First-principles data

With r2SCAN+rVV10, we obtain for Ta2CSe2 (R-3m) a spectral position of the reflectivity minimum of 470 nm and a R at the reflectance dip of 31 %. Calculations on LaCu12Be (Fm-3c) with r²SCAN yield a spectral position of the reflectivity minimum of 420 nm and a R at the reflectance dip of 57 %. Calculations on PrCuSn (P63/mmc) with r²SCAN yield a spectral position of the reflectivity minimum of 480 nm and a R at the reflectance dip of 33 %. Calculations on Pt6ZnGa8 (R-3) with r²SCAN yield a spectral position of the reflectivity minimum of 670 nm and a R at the reflectance dip of 43 %. Calculations on ZrTa2Ga4 (I4/mmm) with r²SCAN yield a spectral position of the reflectivity minimum of 520 nm and a R at the reflectance dip of 46 %. Calculations on MgTi3S6 (P-3m1) with r2SCAN+rVV10 yield a spectral position of the reflectivity minimum of 520 nm and a R at the reflectance dip of 27 %. With r²SCAN, we obtain for BaCu2As2 (P4/mmm) a spectral position of the reflectivity minimum of 630 nm and a R at the reflectance dip of 27 %. Calculations on Sr2CaMg6 (P6/mmm) with r²SCAN yield a spectral position of the reflectivity minimum of 500 nm and a R at the reflectance dip of 61 %. Calculations on BaPdAl3 (Cmcm) with r²SCAN yield a spectral position of the reflectivity minimum of 440 nm and a R at the reflectance dip of 42 %. With r²SCAN, we obtain for LaGa (Pm-3m) a spectral position of the reflectivity minimum of 630 nm and a R at the reflectance dip of 58 %. Calculations on BaMg5Zn2 (Immm) with r²SCAN yield a spectral position of the reflectivity minimum of 400 nm and a R at the reflectance dip of 66 %. With r²SCAN, we obtain for La3Co2Al3 (C2/m) a spectral position of the reflectivity minimum of 510 nm and a R at the reflectance dip of 51 %. Calculations on YPt2Si2 (P4/nmm) with r²SCAN yield a spectral position of the reflectivity minimum of 460 nm and a R at the reflectance dip of 35 %. With r²SCAN, we obtain for Ca2Co2SiC (Immm) a spectral position of the reflectivity minimum of 570 nm and a R at the reflectance dip of 42 %. Calculations on Y4MgRh2Cu (P4/mmm) with r²SCAN yield a spectral position of the reflectivity minimum of 570 nm and a R at the reflectance dip of 36 %. Calculations on Hf2TiAuC (P4/mmm) with r²SCAN yield a spectral position of the reflectivity minimum of 530 nm and a R at the reflectance dip of 46 %. Calculations on NbMnCoIr (Pmmm) with r²SCAN yield a spectral position of the reflectivity minimum of 680 nm and a R at the reflectance dip of 52 %. Calculations on LiMgPdSn-type CrFeCoAl with r²SCAN yield a spectral position of the reflectivity minimum of 420 nm and a R at the reflectance dip of 44 %. Calculations on beta-MnNi with r²SCAN yield a spectral position of the reflectivity minimum of 460 nm and a R at the reflectance dip of 36 %. With r2SCAN+rVV10, we obtain for Ba2Pt3AgBi4 (P-4m2) a spectral position of the reflectivity minimum of 600 nm and a R at the reflectance dip of 40 %. Calculations on Sc6RhIr5 (Cmmm) with r²SCAN yield a spectral position of the reflectivity minimum of 410 nm and a R at the reflectance dip of 28 %. Calculations on BaPtGa2 (Cmcm) with r²SCAN yield a spectral position of the reflectivity minimum of 460 nm and a R at the reflectance dip of 37 %. With r²SCAN, we obtain for LaMgZn2Si2 (P-3m1) a spectral position of the reflectivity minimum of 520 nm and a R at the reflectance dip of 49 %. With r²SCAN, we obtain for Ti2AlGe3 (Amm2) a spectral position of the reflectivity minimum of 400 nm and a R at the reflectance dip of 49 %.